First-principles data

compound	symmetry	method	cell volume per atom [Å3/atom]
InBa3O	Pm-3m	DFT (r2SCAN)	33.4
SnCaSr2BaSeS4	P1	r2SCAN+rVV10	27.7